1. K2LuIrO6 [Fm-3m]: DFT (r2SCAN) principal EFG component V_zz at the K site -0.03 ×10²¹ V/m², principal EFG component V_zz at the Lu site -0.05 ×10²¹ V/m², (V_xx − V_yy)/V_zz at the Lu site 0.00, size of the Lu NMR quadrupolar coupling C_Q 4.35 MHz, highest ν_NQR(Lu) 0.932 MHz, principal EFG component V_zz at the O site 6.60 ×10²¹ V/m²
2. ZrCu6Al6 [Immm]: DFT (r2SCAN) principal EFG component V_zz at the Zr site -1.02 ×10²¹ V/m², (V_xx − V_yy)/V_zz at the Zr site 0.36, size of the Zr NMR quadrupolar coupling C_Q 4.35 MHz, highest ν_NQR(Zr) 1.28 MHz